Simulation summary

Compound & Symmetry & Functional & Result \\
\hline
LiIn & Fd-3m & PET-OMAD-S (machine-learned potential) & unit cell volume 311.5 Å³; number of atoms in the cell 16 \\
ZnCdMg$_{2}$O$_{4}$ & P4mm & DFT (PBE) & volume of the conventional unit cell 88.27 Å³; number of formula units Z 1 \\